At the r2SCAN+U level, KFe3(SO4)2(OH)6 (R-3m) shows a one-dimensional rms displacement of K atoms at 0 K of 0.061 Å, a one-dimensional rms displacement of Fe atoms at 0 K of 0.042 Å, a one-dimensional rms displacement of H atoms at 0 K of 0.135 Å, a one-dimensional rms displacement of S atoms at 0 K of 0.042 Å and a one-dimensional rms displacement of O atoms at 0 K of 0.061 Å.

At the r2SCAN+rVV10 level, sodium strontium iodide (Na<sub>6</sub>SrI<sub>8</sub>) (No. 225) shows an E(VB) − E(VB−1) of 0.00 eV.

According to r2SCAN+rVV10, Cs2LiAs (Cmcm) has a ΔH<sub>f</sub> of -0.60 eV atom⁻¹.

At the DFT (r2SCAN) level, Sr2TmSbO6 (P21/c) shows an effective mass of electrons of 0.43 m₀.